First-principles data

Sc2CrFeB4 [Pmmn] / DFT (PBE) / volume of the unit cell: 181.8 Å³ / number of formula units Z: 2
LiMg [P-6m2] / MEAM (force field) / volume of the unit cell (Z = 1): 42.02 Å³
LaB3O6 [C2] / r2SCAN meta-GGA / volume of the unit cell (20 atoms): 204.4 Å³ / volume per atom: 10.22 Å³
LiTmO2 [I4_1/amd] / r2SCAN meta-GGA / volume of the unit cell: 191.8 Å³ / number of formula units Z: 4
WReS2Te2 [P-3m1] / r²SCAN+D3(BJ) / volume of the unit cell: 249.9 Å³ / number of formula units Z: 2 / volume per atom: 20.83 Å³
HfBeSi [P-6m2] / r²SCAN+rVV10 / volume of the unit cell: 41.85 Å³ / number of atoms in the cell: 3
hexagonal K2CrF6 / r²SCAN+U / volume of the unit cell: 259.9 Å³ / number of formula units Z: 2
MgPtSbO6 [P-31c] / r2SCAN meta-GGA / volume of the unit cell: 204.1 Å³ / number of formula units Z: 2
Y2Mn2O3S2 [I4/mmm] / r2SCAN meta-GGA / volume of the unit cell: 279.4 Å³ / number of atoms in the cell: 18 / volume per atom: 15.52 Å³
Zr3ZnIn2 [P4/mmm] / DFT (PBEsol) / volume of the unit cell (Z = 1): 120.3 Å³
YFe2Si2 [Fmmm] / DFT (PBEsol) / volume of the unit cell: 289.4 Å³ / number of atoms in the cell: 20 / volume per atom: 14.47 Å³
TaNbWCu3 [Pm] / DFT (PBEsol) / volume of the unit cell (6 atoms): 84.96 Å³ / volume per atom: 14.16 Å³
Eu2Zn4Si3Ge [Amm2] / DFT (PBEsol) / volume of the unit cell (20 atoms): 356.0 Å³
MgZrNi2 [P4/mmm] / r2SCAN meta-GGA / volume of the unit cell (4 atoms): 62.00 Å³
Mn2Fe2PtNi [Amm2] / DFT (PBEsol) (remark: doubtful) / volume of the unit cell: 137.6 Å³ / number of formula units Z: 2
PbSbAsO6 [P312] / DFT (PBEsol) / volume of the unit cell: 123.2 Å³ / number of formula units Z: 1 / volume per atom: 13.69 Å³